Calculated properties

Task: estimate the r²SCAN result for Mg4Pd5In in P4/mmm.
Answer: ρλ along the worst axis 11.1 ×10⁻¹⁶ Ω m²

Task: estimate the r²SCAN result for Cr2Se3 in P-31c (biaxially strained by +2% in the (0001) plane).
Answer: net magnetic moment μ 1.20 Bohr magnetons per atom

Q: What does r²SCAN give for platinum contact on GaN, Pt(001)/GaN(0001), with magnesium on the gallium site at the interface (2D concentration of 1.42×10¹⁴ atoms per cm²) (remark: the cell has a built-in field; a lone dopant may differ; an idealized interface; this method failed its lab check on Si and Ge)?
A: The n-type Schottky barrier height is 1.81 eV and the p-type SBH is 0.54 eV.

Task: estimate the LDA result for SrPt2In2 in I4/mmm.
Answer: formation enthalpy -0.70 eV per atom

Q: What does r²SCAN give for SrAu2O4 in I4_1/a?
A: The centroid of the Sr-projected phonon DOS is 134 1/cm, the centroid of the Au-projected phonon DOS is 158 1/cm and the centroid of the O-projected phonon DOS is 457 1/cm.

Task: estimate the r²SCAN result for PbGe(BO3)2 in R-3.
Answer: number of electrons in occupied 6s states per Pb atom 1.9, centre of gravity of the occupied Pb 6s states with respect to the top of the valence band -4.96 eV, number of electrons in occupied 6p states per Pb atom 0.8, centre of gravity of the occupied Pb 6p states with respect to the top of the valence band -3.27 eV, number of electrons in occupied 4s states per Ge atom 0.6 and centre of gravity of the occupied Ge 4s states with respect to the top of the valence band -9.05 eV

Q: What does r²SCAN give for La2HfVN5 in Cmc2_1?
A: The average partial charge on lanthanum by Bader partitioning is 1.93 e, the average partial charge on hafnium by Bader partitioning is 2.32 e, the average partial charge on vanadium by Bader partitioning is 1.90 e and the average partial charge on nitrogen by Bader partitioning is -1.62 e.

Q: What does r2SCAN+rVV10 give for Fm-3m Rh(100) on Pnma SrSnO3(010) (remark: this method failed a lab check: work of separation)?
A: The work per unit area to separate the interface into two free surfaces is 2.21 J/m2.

Task: estimate the r2SCAN+rVV10 result for TlEuCl3 in Cmcm.
Answer: computed min. direct gap 0.48 eV and computed band gap including spin-orbit coupling 0.09 eV

Task: estimate the r2SCAN+U result for Gd7Ti8O26 in P1.
Answer: 300 K effective density of valence-band states N_V 6.4e+20 cm^-3, valence-band separation E_v1 − E_v2 within the VBM spin channel 2.05 eV and energy distance to the opposite-spin VBM 2.19 eV

Task: estimate the r²SCAN result for CaNi2Ge2 in I4/mmm.
Answer: V/N 16.3 Å3/atom

Task: estimate the PET-OMAD-S+D3(BJ) (machine-learned potential) result for Al5As2Sb3 in I-4m2 (biaxially strained by -1% in the (001) plane).
Answer: average lattice thermal conductivity at 300 K 24.00 W/(m·K), phonon thermal conductivity perpendicular to the c-axis at 300 K 27.02 W/(m·K) and directionally averaged lattice thermal conductivity at 300 K without isotope scattering 24.30 W/(m·K)